Simulation summary

## γ-GeSe
r²SCAN with spin–orbit coupling results
remark: The undoped crystal's own electrons and holes change the coefficient by 10 μV/K or more up to 10¹⁹ per cm³ at 300 K, up to 10²⁰ at 600 K and up to 10²⁰ at 900 K, and the second set's often at heavier doping and lower temperature too. Those values, of which some even have their sign reversed, hang on the gap, and on giving electrons and holes the same relaxation time. r2SCAN usually makes a gap too narrow. HSE06 gives these bands a gap of 0.21 eV
Sa (undoped, 300 K): -188 μV K⁻¹
Sa (undoped, 600 K): -133 μV K⁻¹
Sa (undoped, 900 K): -115 μV K⁻¹
Seebeck coefficient along c at zero doping and T = 300 K: 17 μV K⁻¹

## PbSe3 (P21/m)
r²SCAN with spin–orbit coupling results
remark: The undoped crystal's own electrons and holes change the coefficient by 10 μV/K or more up to 10¹⁸ per cm³ at 300 K, up to 10¹⁹ at 600 K and up to 10²⁰ at 900 K, and the second set's often at heavier doping and lower temperature too. Those values hang on the gap, and on giving electrons and holes the same relaxation time. r2SCAN usually makes a gap too narrow. HSE06 gives these bands a gap of 0.39 eV
intrinsic thermopower along the third most conductive direction at room temperature: -88 μV K⁻¹
intrinsic thermopower along the third most conductive direction at 600 K: -84 μV K⁻¹
intrinsic thermopower along the third most conductive direction at 900 K: -89 μV K⁻¹

## CrP2 (C2/m)
r²SCAN with spin–orbit coupling results
remark: The undoped crystal's own electrons and holes change the coefficient by 10 μV/K or more up to 10²¹ per cm³ at 300 K, up to 10²¹ at 600 K and up to 10²¹ at 900 K, and the second set's often at heavier doping and lower temperature too. Those values hang on the overlap, and on giving electrons and holes the same relaxation time. r2SCAN can close a real gap. HSE06 gives these bands no gap
intrinsic Seebeck coefficient at room temperature: 11 μV K⁻¹
intrinsic Seebeck coefficient at 600 K: 17 μV K⁻¹
intrinsic Seebeck coefficient at 900 K: 16 μV K⁻¹

## Ga2Se5 (C2/m)
HSE06 with spin–orbit coupling results
intrinsic Seebeck coefficient at 900 K: -443 μV K⁻¹

## monoclinic Sr2AlSiP (P2_1/m)
r²SCAN with spin–orbit coupling results
remark: The undoped crystal's own electrons and holes change the coefficient by 10 μV/K or more up to 10¹⁸ per cm³ at 600 K and up to 10¹⁹ at 900 K, and the second set's often at heavier doping and lower temperature too. Those values hang on the gap, and on giving electrons and holes the same relaxation time. r2SCAN usually makes a gap too narrow. HSE06 gives these bands a gap of 0.73 eV
intrinsic Seebeck coefficient at room temperature: 150 μV K⁻¹
intrinsic Seebeck coefficient at 600 K: 86 μV K⁻¹
intrinsic Seebeck coefficient at 900 K: 56 μV K⁻¹

## NbSe2Br2 (P-1)
HSE06 with spin–orbit coupling results
intrinsic Seebeck coefficient at 900 K: -288 μV K⁻¹

## rhombohedral Sb8Te9 (R-3m)
r²SCAN with spin–orbit coupling results
remark: The undoped crystal's own electrons and holes change the coefficient by 10 μV/K or more up to 10¹⁹ per cm³ at 300 K, up to 10²⁰ at 600 K and up to 10²⁰ at 900 K, and the second set's often at heavier doping and lower temperature too. Those values, of which some even have their sign reversed, hang on the overlap, and on giving electrons and holes the same relaxation time. r2SCAN can close a real gap. HSE06 gives these bands no gap
intrinsic Seebeck coefficient at room temperature: 63 μV K⁻¹
intrinsic Seebeck coefficient at 600 K: 23 μV K⁻¹

## trigonal Bi4SnTe7 (P-3m1)
r²SCAN with spin–orbit coupling results
remark: The undoped crystal's own electrons and holes change the coefficient by 10 μV/K or more up to 10¹⁹ per cm³ at 300 K, up to 10²⁰ at 600 K and up to 10²⁰ at 900 K, and the second set's often at heavier doping and lower temperature too. Those values, of which some even have their sign reversed, hang on the gap, and on giving electrons and holes the same relaxation time. r2SCAN usually makes a gap too narrow. HSE06 gives these bands a gap of 0.06 eV
Sa (undoped, 300 K): 45 μV K⁻¹

## monoclinic IrSbSe4 (C2/m)
r²SCAN with spin–orbit coupling results
remark: The undoped crystal's own electrons and holes change the coefficient by 10 μV/K or more up to 10¹⁸ per cm³ at 600 K and up to 10¹⁹ at 900 K, and the second set's often at heavier doping and lower temperature too. Those values hang on the gap, and on giving electrons and holes the same relaxation time. r2SCAN usually makes a gap too narrow. HSE06 gives these bands a gap of 0.95 eV
intrinsic thermopower along the third most conductive direction at room temperature: -398 μV K⁻¹
intrinsic thermopower along the third most conductive direction at 600 K: -87 μV K⁻¹
intrinsic thermopower along the third most conductive direction at 900 K: 8 μV K⁻¹

## Sc4Te5S (C2/m)
r²SCAN with spin–orbit coupling results
remark: The undoped crystal's own electrons and holes change the coefficient by 10 μV/K or more up to 10²¹ per cm³ at 300 K, up to 10²¹ at 600 K and up to 10²¹ at 900 K, and the second set's often at heavier doping and lower temperature too. Those values, of which some even have their sign reversed, hang on the overlap, and on giving electrons and holes the same relaxation time. r2SCAN can close a real gap
intrinsic thermopower along the third most conductive direction at room temperature: 22 μV K⁻¹
intrinsic thermopower along the third most conductive direction at 600 K: 24 μV K⁻¹
intrinsic thermopower along the third most conductive direction at 900 K: 12 μV K⁻¹

## TbIrSi3 (I4mm)
HSE results
intrinsic Seebeck coefficient at room temperature: 3 μV K⁻¹
intrinsic Seebeck coefficient at 600 K: 5 μV K⁻¹
intrinsic Seebeck coefficient at 900 K: 5 μV K⁻¹

## monoclinic Ag2GeTe3 (Cc)
HSE06 with spin–orbit coupling results
intrinsic Seebeck coefficient at room temperature: -311 μV K⁻¹
intrinsic Seebeck coefficient at 600 K: -161 μV K⁻¹
intrinsic Seebeck coefficient at 900 K: -80 μV K⁻¹

## tetragonal Al2SiTe (I-42d)
HSE06 with spin–orbit coupling results
Sa (undoped, 900 K): -167 μV K⁻¹
Seebeck coefficient along c at zero doping and T = 900 K: 83 μV K⁻¹

## hexagonal Zr2NiP2 (P6_3/mmc)
HSE06 with spin–orbit coupling results
Sa (undoped, 300 K): -7 μV K⁻¹
Sa (undoped, 600 K): -14 μV K⁻¹
Sa (undoped, 900 K): -19 μV K⁻¹
Seebeck coefficient along c at zero doping and T = 600 K: -21 μV K⁻¹
Seebeck coefficient along c at zero doping and T = 900 K: -35 μV K⁻¹

## AgGa2AsSe2 (I-4m2)
r²SCAN with spin–orbit coupling results
remark: The undoped crystal's own electrons and holes change the coefficient by 10 μV/K or more up to 10¹⁹ per cm³ at 600 K and up to 10¹⁹ at 900 K, and the second set's often at heavier doping and lower temperature too. Those values, of which some even have their sign reversed, hang on the gap, and on giving electrons and holes the same relaxation time. r2SCAN usually makes a gap too narrow. HSE06 gives these bands a gap of 0.84 eV
intrinsic Seebeck coefficient at room temperature: -451 μV K⁻¹
intrinsic Seebeck coefficient at 600 K: -230 μV K⁻¹
intrinsic Seebeck coefficient at 900 K: -156 μV K⁻¹

## MoAlB MAB phase (Cmcm)
HSE06 with spin–orbit coupling results
Seebeck coefficient along c at zero doping and T = 300 K: -11 μV K⁻¹
Seebeck coefficient along c at zero doping and T = 600 K: -16 μV K⁻¹
Seebeck coefficient along c at zero doping and T = 900 K: -18 μV K⁻¹